hexagonal TiZrTe2 [P-6m2]
functional: r2SCAN+rVV10
net magnetic moment: 0.00 μB/formula unit

orthorhombic In4P2Te2Se [Imm2]
functional: r2SCAN+rVV10
net magnetic moment: 0.00 μB/formula unit

orthorhombic Fe3Mn [Cmmm]
functional: PBEsol
remark: another spin order may be lower
net magnetic moment: 7.12 μB/formula unit

LaFeGe2O7 [P21/c]
functional: r2SCAN+U
net magnetic moment: 0.00 μB/formula unit

tetragonal Ni2TbAs2 [I4/mmm]
functional: r2SCAN
remark: 4f moments left out
net magnetic moment: 0.00 μB/formula unit

tetragonal ZnAg2Cl4 [I-42m]
functional: HSEsol
net magnetic moment: 0.00 μB/formula unit

tetragonal Ga2Se5 [I4/m]
functional: HSEsol
net magnetic moment: 0.00 μB/formula unit

tetragonal MgK2SiSe4 [I-42m]
functional: r2SCAN+rVV10
net magnetic moment: 0.00 μB/formula unit

orthorhombic Ga2InP4H3 [Cmc2_1]
functional: HSE06
net magnetic moment: 0.00 μB/formula unit

orthorhombic Al2Be4O7 [C222_1]
functional: r2SCAN
net magnetic moment: 0.00 μB/formula unit

orthorhombic Al4CuCo5WTi [Pmmm]
functional: PBEsol
remark: another spin order may be lower
net magnetic moment: 1.52 μB/formula unit

tetragonal CuNi4 [I4/m]
functional: PBEsol
net magnetic moment: 2.12 μB/formula unit

monoclinic Zr4Sc3N8 [C2/m]
functional: r2SCAN
net magnetic moment: 0.00 μB/formula unit

orthorhombic Ti3TaO8 [C222]
functional: LDA
net magnetic moment: 0.19 μB/formula unit

NaBa2La(CN2)4 [P422]
functional: r2SCAN
net magnetic moment: 0.00 μB/formula unit

PdAuBi2 [P-3m1]
functional: r2SCAN
net magnetic moment: 0.00 μB/formula unit

tetragonal Mg26CuO27 [I4/mmm]
functional: HSE06
net magnetic moment: 1.00 μB/formula unit

GdPtSb [F-43m]
functional: PBEsol
remark: other calculations of this phase find no net moment
net magnetic moment: 7.00 μB/formula unit

orthorhombic ZnSiO3 [Cmme]
functional: r2SCAN
net magnetic moment: 0.00 μB/formula unit

Ca2AuN [Cmcm]
functional: PBE
net magnetic moment: 0.00 μB/formula unit

monoclinic AgZnSe2O8 [C2/m]
functional: r2SCAN
net magnetic moment: 0.00 μB/formula unit

monoclinic Ni8PtCo3 [C2/m]
functional: PBEsol
remark: another spin order may be lower
net magnetic moment: 10.73 μB/formula unit

rhombohedral CdBiO3 [R3]
functional: r2SCAN+rVV10
net magnetic moment: 0.00 μB/formula unit

CrMnO4 [Cmmm]
functional: PBE
remark: other calculations of this phase find no net moment
net magnetic moment: 0.97 μB/formula unit